First-principles data

We ran r2SCAN+rVV10 on La₂Te₃ [Pnma] and found that its formation energy is -1.89 eV/atom. Measurements on La2Te3 (I-43d) find a formation enthalpy of -784.9 kJ/mol, or -1.627 eV/atom.
When TiNi5 [F-43m] is calculated with RPA@r2SCAN, the formation energy is -0.19 eV/atom.
We ran DFT-r2SCAN on Ga₃Pd₂Ca₄ [C2/m] and found that its formation energy is -0.59 eV/atom.
We ran r2SCAN+U on WGaSr₂O₆ [P2₁/c] and found that its formation energy is -2.71 eV/atom.
We ran DFT-r2SCAN on ZnCuSrAs₂ [I4̄m2] and found that its formation energy is -0.65 eV/atom.
We ran DFT-HSE06 on V3RuN [Pm-3m] and found that its formation energy is -0.63 eV/atom.
When Mg5In4Al [P4/mmm] is calculated with DFT-r2SCAN, the formation energy is -0.06 eV/atom.
When Zn₂Ca₄N [I4₁/amd] is calculated with DFT-r2SCAN, the formation energy is -0.48 eV/atom.
When BiHgBaRb [F4̄3m] is calculated with r2SCAN+rVV10, the formation energy is -0.73 eV/atom.
When a random alloy of Ba3MnVO8 [R-3m] is calculated with r2SCAN+U, the formation energy is -2.77 eV/atom.
We ran LAK on O'3-NiNaO₂ [C2/m] and found that its formation energy is -1.55 eV/atom.
We ran WC on K₂HOCl [P2₁/m] (remark: doubtful: it includes the strain energy of another functional's geometry) and found that its formation energy is -1.73 eV/atom.
When Be₂NiY [R3̄m] is calculated with DFT-r2SCAN, the formation energy is -0.21 eV/atom.
We ran r2SCAN+rVV10 on K₃RbCl₄ [Pm3̄m] and found that its formation energy is -2.28 eV/atom.
We ran DFT-r2SCAN on RhBaSO₆ [P312] (remark: doubtful) and found that its formation energy is -1.53 eV/atom.
When ZnAuCuGeTe₄ [I4̄] is calculated with MS1 (remark: doubtful: it includes the strain energy of another functional's geometry), the formation energy is -0.16 eV/atom.